First-principles data

FeRh$_{0.767}$Si$_{0.233}$ (space group No. 221), random-alloy phase | r2SCAN (remark: The cell didn't keep the structure that is given, since its atoms moved up to 1.5 Å from their sites and it was strained by 24%, so its values are those of a distorted form) | mean Fe–Si bond distance in the given structure: 2.78 Å | mean Fe–Rh bond distance in the given structure: 2.78 Å
Ru$_{0.267}$Pb$_{0.733}$Te (space group No. 225), random-alloy phase | r2SCAN+rVV10 (remark: The cell didn't keep the structure that is given, since its atoms moved up to 1.6 Å from their sites and it was strained by 4%, so its values are those of a distorted form) | mean Pb–Te bond distance in the given structure: 3.31 Å | mean Ru–Te bond distance in the given structure: 2.85 Å
BAs$_{0.036}$N$_{0.964}$ (space group No. 194), random-alloy phase | r2SCAN+rVV10 (remark: The cell didn't keep the structure that is given, since its atoms moved up to 1.1 Å from their sites and the atoms of one kind of site moved 0.17 Å together, so its values are those of a distorted form) | mean B–N bond distance in the given structure: 1.45 Å | mean B–As bond distance in the given structure: 1.96 Å
Pb$_{0.371}$Zn$_{0.629}$Te (space group No. 216), random-alloy phase | r2SCAN+rVV10 (remark: The cell didn't keep the structure that is given, since its atoms moved up to 1.3 Å from their sites and it was strained by 11%, so its values are those of a distorted form) | mean Zn–Te bond distance in the given structure: 2.66 Å | mean Pb–Te bond distance in the given structure: 3.13 Å